At the r2SCAN level, the Li-V-Co compound LiVCo2 (Fm-3m) shows a unit cell volume (16 atoms) of 176.3 Å³.
According to PBEsol, Ca2Au4GaGe3 (P-4m2) has a unit cell volume of 200.0 Å³, a number of atoms in the cell of 10 and a volume per atom of 20.00 Å³.
At the SevenNet-0+D3(BJ) (machine-learned potential) level, CsRbGa2S4 (C2) shows a unit cell volume (16 atoms) of 467.8 Å³.
According to PBEsol, Pb3Mg2Se2Te3 (Imm2) has a unit cell volume of 570.6 Å³ and a number of atoms in the cell of 20.